DFT results

Task: estimate the r²SCAN result for Pb2As3O6Br (P2_1/m) (T/K = 300).
Answer: κ_L along a in a single 100 nm grain 0.53 W m⁻¹ K⁻¹, b-axis κ_ph within one 100 nm crystallite 1.4 W m⁻¹ K⁻¹ and grain-interior phonon thermal conductivity parallel to c at 100 nm grain size 0.33 W m⁻¹ K⁻¹

Task: estimate the r²SCAN+rVV10 with HSE06 band edges result for Te vacancy in LaGaTe2 (P21/m) (site 2e at 0.72 0.25 0.93).
Answer: (2+/+) charge transition level above the VBM 0.70 eV, (2+/+) charge transition level below the CBM 0.82 eV, (+/0) charge transition level above the VBM 0.72 eV, (+/0) charge transition level below the CBM 0.80 eV, (0/-) charge transition level above the VBM 0.97 eV and (0/-) charge transition level below the CBM 0.55 eV

Q: What does r²SCAN give for MgPdPtZn (I-4m2)?
A: The DOS at the Fermi level is 0.20 per eV per atom.

Q: What does r²SCAN give for Zr3Ru4Zn (P4/mmm)?
A: The DOS at the Fermi level is 0.39 per eV per atom.

Task: estimate the HSE06+SOC result for the InSb/InSb0.875As0.125 heterojunction, pseudomorphic on InAs0.25Sb0.75(001) (remark: a layer has next to no gap).
Answer: CBO (second layer − the first layer) -0.181 eV, VBO (first layer − the second layer) 0.075 eV, computed bandgap of the first layer 0.106 eV and computed bandgap of the second layer 0.000 eV

Q: What does HISS give for the (10-10) Sc3IrGa5 surface (P-62m) (t_film = 5.7 Å)?
A: The electronic DOS in a window of about ±0.2 eV centered on the Fermi energy is 0.710 states/eV per atom.

Q: What does r²SCAN give for Mg2GeS4 (I-42m) (T/K = 300)?
A: The lattice thermal conductivity along the a axis is 6.0 W m⁻¹ K⁻¹, the lattice thermal conductivity κ_l in the b direction is 6.0 W m⁻¹ K⁻¹ and the κ_lat (c axis) is 8.2 W m⁻¹ K⁻¹.

Q: What does r²SCAN+rVV10 with HSE06 band edges give for YPt2(100) deposited on SrMg2As2(0001) (remark: this method failed a lab check: a barrier's change between two metals on one substrate)?
A: The electron injection barrier is 0.94 eV and the hole injection barrier is 0.92 eV.

Task: estimate the PET-OMat-S+D3(BJ) (machine-learned potential) result for Li2HfCl6 (R-3).
Answer: frequency of the lowest Γ-point optical mode (negative values denote imaginary frequencies) 87.64 cm-1

Q: What does r²SCAN give for Sr3GeO5 (P-43m) (under an applied pressure of 5 GPa)?
A: The computed band gap E_g is 2.94 eV.

Task: estimate the r²SCAN result for ScAlO3 perovskite.
Answer: explicit (electron-phonon) part of the temperature derivative of the energy gap at 300 K -0.53 meV/K, electron-phonon zero-point renormalization of the band gap (fixed lattice) -657 meV and constant-volume vibrational band-gap renormalisation at 300 K -730 meV

Q: What does r²SCAN give for InGa2Sn (Pmmn)?
A: The spectral reflectance R(λ) at 450 nm is 88 %, the spectral reflectance R(λ) at 550 nm is 87 %, the spectral reflectance R(λ) at 633 nm is 87 % and the spectral reflectance R(λ) at 650 nm is 87 %.

Task: estimate the r²SCAN+rVV10 result for C13H16N2O3 (P-1).
Answer: n-type DOS effective mass 14 mₑ, effective density of states for electrons at T = 300 K 1.3e+21 cm⁻³, energy distance from the lowest conduction band to the next 0.04 eV, effective hole mass 5.9 mₑ, hole density-of-states effective mass 5.3 mₑ and effective density of states in the valence band at 300 K 3.1e+20 cm⁻³

Q: What does HSE06 give for a neutral Al-on-Pd antisite defect (12-fold site) in Pd3Al (P4/mbm) (32 atoms per supercell)?
A: The electronic DOS in a window of about ±0.4 eV centered on the Fermi energy is 0.260 states/eV per atom.

Task: estimate the HSE06 result for Ca3Ta2Nb4O12 (Pmc2_1) (remark: without scattering by electrons; metallic, and in good metals electrons carry most of the heat; the lattice part leaves out scattering by electrons, so may be too high).
Answer: a-axis lattice thermal conductivity at 300 K (BTE, HSE06) 1.16 W m⁻¹ K⁻¹, κ_L along b at 300 K (BTE, HSE06) 2.39 W m⁻¹ K⁻¹, component of the lattice thermal conductivity tensor along c at 300 K (DFT-HSE06, BTE) 2.55 W m⁻¹ K⁻¹, average lattice thermal conductivity without isotope scattering at 300 K from the Boltzmann transport equation using HSE06 2.08 W m⁻¹ K⁻¹ and lattice thermal conductivity (LTC) along the highest-LTC direction, HSE06-BTE, 300 K 2.55 W m⁻¹ K⁻¹

Task: estimate the r²SCAN result for BaMnAs (P4/nmm).
Answer: largest site-resolved magnetic moment 3.90 μB, magnetisation μ_0M 0.00 T, Fermi-level spin polarization magnitude 0.00 % and energy gain of the FM state over the most stable alternative spin configuration -212 meV per magnetic atom

Task: estimate the r²SCAN result for LiCuIn2Te4 (I-4).
Answer: E_f -0.57 eV atom⁻¹

Q: What does r²SCAN give for the (0001) VCo2Ni surface (R-3m) (3 Co termination above V and, on the other side, VNi3 termination above 3 Co)?
A: The average surface energy is 2.37 J m-2 and the mean tensile surface stress averaged over in-plane directions is 1.2 N/m.

Q: What does r²SCAN+SOC give for RaLuSi4N7 (P6_3mc)?
A: The spin-splitting energy ΔE (VB) is 0.00 meV and the CB spin splitting is 0.00 meV.

Task: estimate the r²SCAN result for YIn2IO8 (Cmmm).
Answer: a-axis electron effective mass 0.32 mₑ, m_e* along c 0.34 mₑ and m_e* along b 0.37 mₑ

Task: estimate the r²SCAN result for BaHf(BO3)2 (R-3c).
Answer: rms displacement of Ba along c at 298 K 0.104 Å, u_rms,⊥c(Ba, 298 K) 0.097 Å, rms displacement of Hf along c at 298 K 0.087 Å, u_rms,⊥c(Hf, 298 K) 0.066 Å, rms displacement of B along c at 298 K 0.092 Å and u_rms,⊥c(B, 298 K) 0.079 Å

Q: What does r²SCAN give for Ta2V3Ni (R-3m)?
A: The E_f is -0.16 eV atom⁻¹.

Q: What does r²SCAN give for TaMo3Ga2C2 (P3m1)?
A: The interband ε_2 at 3 eV is 19 and the interband ε_2 at 5 eV is 8.9.

Task: estimate the r²SCAN result for Pd3Pt4In (I4/mmm).
Answer: total m_s (with SOC) 0.00 μB per formula unit

Task: estimate the r²SCAN+rVV10 and r²SCAN result for AuBS2 (C2/c).
Answer: Fröhlich α (electrons) 0.287, electron polaron stabilization energy 16 meV, hole–LO-phonon Fröhlich coupling α_h 0.187, E_bind of the hole polaron 10 meV, hole polaron effective mass 0.70 mₑ and averaged LO-phonon energy E_LO 56 meV

Task: estimate the r²SCAN result for Y2ScAlC (P4/mmm).
Answer: absorption cross section per unit volume of a small sphere in water from 400 to 700 nm 13 μm²/μm³ and absorption cross section per unit volume of a small sphere in water from 700 to 1350 nm 4.6 μm²/μm³

Q: What does r²SCAN give for the (100) SrTe3O8 surface (P4_2/m) (remark: may be polar)?
A: The specific surface energy is 0.81 J m-2.

Task: estimate the HSE06+SOC result for half-Heusler LiAlSi.
Answer: S (undoped, 300 K) 30 μV K⁻¹, S (undoped, 600 K) 39 μV K⁻¹ and S (undoped, 900 K) 39 μV K⁻¹

Q: What does r²SCAN+rVV10 give for AlInAs2(100) [zincblende (110)] deposited on BaTe2(101)?
A: The work of separation is 0.836 J m-2, the shortest interatomic distance across the interface is 2.59 Å and the interface dipole potential is 0.851 eV.

Task: estimate the r²SCAN result for Mo13C10 (Immm).
Answer: volume 11.1 Å³/atom

Q: What does r²SCAN+rVV10 give for Cs3Tl2Cl9 (R-3c)?
A: The shear modulus G is 9.5 GPa, the modulus of elasticity in tension is 24.2 GPa, the Poisson's ratio (μ) is 0.28, the D_calc is 4.40 g/cm3, the K is 18.2 GPa and the universal anisotropy index A^U is 0.24.

Task: estimate the r²SCAN result for Mg3AgAu12 (P4/mmm) (remark: metallic, and in good metals electrons carry most of the heat).
Answer: Pugh's ratio B/G 5.13, longitudinal acoustic velocity 3.28 km s⁻¹, v_t 1.29 km s⁻¹, mean sound speed 1.46 km s⁻¹, T_D 168 K and amorphous limit of the lattice thermal conductivity 0.49 W m⁻¹ K⁻¹